{"formula": "GdV2O4", "sg": "C2", "xc": "r2SCAN+U", "bulk over shear modulus": 2.43, "longitudinal sound speed [km/s]": 6.35, "transverse sound speed [km/s]": 3.27, "mean sound speed [km/s]": 3.66, "Debye temperature [K]": 483, "minimum lattice thermal conductivity [W/(m K)]": 1.4}
{"formula": "C8H16N2O6Zn", "sg": "P2_1/c", "xc": "r2SCAN+rVV10", "bulk over shear modulus": 1.69, "longitudinal sound speed [km/s]": 4.49, "transverse sound speed [km/s]": 2.58, "mean sound speed [km/s]": 2.87, "Debye temperature [K]": 430, "minimum lattice thermal conductivity [W/(m K)]": 1.4}